First-principles data

Crystal & Symmetry & Case & expt. & Theory & Result \\
\hline
triclinic Tl$_{5}$SmTe$_{4}$ & P$\bar{1}$ & - & - & r2SCAN+rVV10 & mass density 8.37 g/cc; decomposition energy ΔE$_{d}$ (compound minus competing phases) 48 meV atom⁻¹ \\
tetragonal Sr$_{3}$Fe$_{2}$O$_{5}$Br$_{2}$ & I4/mmm & - & - & DFT (PBE) & mass density 4.64 g/cc; decomposition energy ΔE$_{d}$ (compound minus competing phases) -14 meV atom⁻¹; cohesion energy 4.84 eV/atom \\
cubic Fe$_{3}$Rh & Pm$\bar{3}$m & - & - & r2SCAN meta-GGA & mass density 8.68 g/cc; decomposition energy ΔE$_{d}$ (compound minus competing phases) 153 meV atom⁻¹; cohesion energy 4.87 eV/atom; electronic density of states at the Fermi level N(E$_{F}$) 1.00 per eV per atom \\
TlI & I41md & - & TlI (Cmcm): cohesive energy = 2.1 eV per atom; TlI (yellow rhombic, Cmcm): density = 7.1 g/cm³ & r2SCAN+rVV10 & mass density 6.63 g/cc; decomposition energy ΔE$_{d}$ (compound minus competing phases) 49 meV atom⁻¹; cohesion energy 2.58 eV/atom \\
BaNi2ThO6 & Fm-3m & - & - & r2SCAN+U & mass density 8.43 g/cc; decomposition energy ΔE$_{d}$ (compound minus competing phases) 213 meV atom⁻¹; electronic density of states at the Fermi level N(E$_{F}$) 0.12 per eV per atom \\
orthorhombic Cs$_{3}$IO$_{4}$ & Imm2 & - & - & r2SCAN+rVV10 & mass density 5.11 g/cc; decomposition energy ΔE$_{d}$ (compound minus competing phases) 66 meV atom⁻¹; cohesion energy 3.20 eV/atom \\
monoclinic FeInCl$_{3}$ & C2/c & - & - & r2SCAN+U+rVV10 & mass density 3.89 g/cc \\
tetragonal MgRhGe & P4/nmm & - & - & r2SCAN meta-GGA & mass density 6.53 g/cc; decomposition energy ΔE$_{d}$ (compound minus competing phases) 32 meV atom⁻¹; cohesion energy 4.25 eV/atom; electronic density of states at the Fermi level N(E$_{F}$) 0.41 per eV per atom \\
rhombohedral AgScS$_{2}$ & R3m & spin-restricted & - & r2SCAN meta-GGA & mass density 4.21 g/cc; cohesion energy 4.61 eV/atom \\
rhombohedral NaTlTa$_{2}$O$_{6}$ & R$\bar{3}$ & - & - & r2SCAN meta-GGA & mass density 7.43 g/cc; decomposition energy ΔE$_{d}$ (compound minus competing phases) 26 meV atom⁻¹; cohesion energy 6.27 eV/atom \\
orthorhombic USc$_{2}$Zr$_{2}$Pt$_{5}$ & Cmcm & - & - & r2SCAN meta-GGA & mass density 12.63 g/cc; decomposition energy ΔE$_{d}$ (compound minus competing phases) 28 meV atom⁻¹; cohesion energy 6.48 eV/atom; electronic density of states at the Fermi level N(E$_{F}$) 0.81 per eV per atom \\
trigonal CoTi$_{3}$S$_{6}$ & P$\bar{3}$1c & - & - & r2SCAN meta-GGA & mass density 3.83 g/cc; decomposition energy ΔE$_{d}$ (compound minus competing phases) -5 meV atom⁻¹; cohesion energy 5.06 eV/atom; electronic density of states at the Fermi level N(E$_{F}$) 0.38 per eV per atom \\
CsPbF3 & R3m & - & CsPbF3 (Pm-3m): density = 6 g/cm³ & r2SCAN+rVV10 & mass density 5.11 g/cc; decomposition energy ΔE$_{d}$ (compound minus competing phases) 227 meV atom⁻¹; cohesion energy 3.83 eV/atom \\
hexagonal KZnP & P$\bar{6}$m2 & - & - & r2SCAN meta-GGA & mass density 3.09 g/cc; decomposition energy ΔE$_{d}$ (compound minus competing phases) 7 meV atom⁻¹; cohesion energy 2.49 eV/atom \\
rhombohedral Hf$_{5}$CN$_{4}$ & R$\bar{3}$m & - & - & r2SCAN meta-GGA & mass density 13.54 g/cc; decomposition energy ΔE$_{d}$ (compound minus competing phases) 27 meV atom⁻¹; cohesion energy 7.61 eV/atom; electronic density of states at the Fermi level N(E$_{F}$) 0.27 per eV per atom \\
tetragonal Li$_{2}$Ni$_{4}$In$_{2}$C & P4/mmm & - & - & r2SCAN meta-GGA & mass density 6.85 g/cc; decomposition energy ΔE$_{d}$ (compound minus competing phases) 61 meV atom⁻¹; cohesion energy 3.91 eV/atom; electronic density of states at the Fermi level N(E$_{F}$) 0.44 per eV per atom \\
cubic HfSc$_{3}$N$_{4}$ & Pm$\bar{3}$m & - & - & DFT (PBEsol) & mass density 6.874 g/cc; average distance from each atom to its closest neighbor 2.234 angstrom; cell length a 4.469 angstrom; mean separation ⟨d⟩ between hafnium and its 6 closest neighbors 2.234 angstrom; mean separation ⟨d⟩ between scandium and its 6 closest neighbors 2.234 angstrom \\
CoMn3Se4 & I-42m & - & - & r2SCAN+rVV10 & mass density 4.75 g/cc; decomposition energy ΔE$_{d}$ (compound minus competing phases) 35 meV atom⁻¹; cohesion energy 4.01 eV/atom \\
V3Cr2B12 & R-3m & - & - & r2SCAN meta-GGA & mass density 4.80 g/cc; cohesion energy 6.14 eV/atom; electronic density of states at the Fermi level N(E$_{F}$) 0.102 per eV per atom \\
monoclinic NpF$_{4}$ & C2 & - & NpF4 (monoclinic, ZrF4 type, C2/c): density = 6.8 g/cm³ & r2SCAN meta-GGA & mass density 6.68 g/cc; decomposition energy ΔE$_{d}$ (compound minus competing phases) 95 meV atom⁻¹; cohesion energy 5.48 eV/atom \\
trigonal Ba$_{2}$As & P$\bar{3}$m1 & - & - & r2SCAN meta-GGA & mass density 3.56 g/cc; decomposition energy ΔE$_{d}$ (compound minus competing phases) 41 meV atom⁻¹; cohesion energy 3.40 eV/atom; electronic density of states at the Fermi level N(E$_{F}$) 0.50 per eV per atom \\
cubic Cs$_{2}$RbIrCl$_{6}$ & Fm$\bar{3}$m & - & - & r2SCAN+rVV10 & mass density 4.07 g/cc; cohesion energy 3.53 eV/atom \\
tetragonal Tl$_{4}$UO$_{5}$ & I4/m & - & - & r2SCAN meta-GGA & mass density 9.59 g/cc; cohesion energy 4.62 eV/atom \\
triclinic Hg$_{9}$O$_{6}$Br$_{2}$ & P1 & - & - & r2SCAN+D4 & mass density 10.23 g/cc \\
orthorhombic NaCa$_{2}$Cu$_{3}$Sb$_{3}$ & Pmmn & - & - & r2SCAN meta-GGA & mass density 5.39 g/cc; decomposition energy ΔE$_{d}$ (compound minus competing phases) 35 meV atom⁻¹; cohesion energy 3.32 eV/atom; electronic density of states at the Fermi level N(E$_{F}$) 0.22 per eV per atom \\
tetragonal AcNi$_{2}$As$_{2}$ & I4/mmm & - & - & r2SCAN meta-GGA & mass density 8.78 g/cc; cohesion energy 4.56 eV/atom; electronic density of states at the Fermi level N(E$_{F}$) 0.61 per eV per atom \\
orthorhombic NaReO$_{4}$ & Cmcm & - & NaReO4 (I41/a): density = 5.39 g/cm³ (298 K) & r2SCAN meta-GGA & mass density 4.62 g/cc; decomposition energy ΔE$_{d}$ (compound minus competing phases) 31 meV atom⁻¹; cohesion energy 5.28 eV/atom \\
CsK2OI & Cmcm & - & - & r2SCAN+rVV10 & mass density 3.46 g/cc; cohesion energy 2.81 eV/atom \\
triclinic Mn$_{6}$Ge$_{11}$O$_{28}$ & P$\bar{1}$ & - & - & r2SCAN+U+rVV10 & mass density 5.43 g/cc; decomposition energy ΔE$_{d}$ (compound minus competing phases) 34 meV atom⁻¹ \\
rhombohedral Ti$_{2}$WB$_{6}$ & R3m & - & - & r2SCAN meta-GGA & mass density 7.11 g/cc; decomposition energy ΔE$_{d}$ (compound minus competing phases) 97 meV atom⁻¹; cohesion energy 6.81 eV/atom; electronic density of states at the Fermi level N(E$_{F}$) 0.14 per eV per atom \\
monoclinic BaNdON & P2$_{1}$/c & - & - & DFT (PBE) & mass density 5.76 g/cc \\
rhombohedral LaAuO$_{2}$ & R$\bar{3}$m & - & - & r2SCAN meta-GGA & mass density 7.87 g/cc; cohesion energy 5.63 eV/atom \\